We ran Eliashberg theory (on r2SCAN's linear response, with PBEsol's spin-orbit correction) on the niobium palladium telluride Nb2PdTe6 in C2/m, No. 12 (spin-orbit: if heavy) and found that its coherence length without defects in r2SCAN, with any correction for spin-orbit coupling is 103 nm and its product of λ and the phonons' mean square energy in r2SCAN, with any correction for spin-orbit coupling is 78 meV². We ran r²SCAN on intermetallic HfRhPd2 in P4/mmm, No. 123 and found that its states at the Fermi level is 0.73 per eV per atom. When the barium scandium americium oxide Ba3Sc2AmO9 in P-3m1, No. 164 is calculated with r²SCAN, the distance to the next valence band of its spin is 0.12 eV. We ran r2SCAN+rVV10 on Pnma La2TiO5(010) on Ibam SiSe2(110) and found that its work of separation is 0.35 J/m², its shortest distance across is 2.87 Å and its interface dipole is -0.27 eV.